Calculated properties

When monoclinic Cu2Si (No. 12) is calculated with DFT (r2SCAN), the plasma frequency ωp is 6.27 eV, the rms band velocity at the Fermi level is 8.40 ×10⁵ m/s, the bulk resistivity × electron mean free path is 11.2 ×10⁻¹⁶ Ω m², the minimum plasma frequency is 5.51 eV, the largest intraband plasma frequency is 6.84 eV and the electrical resistivity times electron mean free path (ρ·λ) for transport along the best axis is 10.2 ×10⁻¹⁶ Ω m².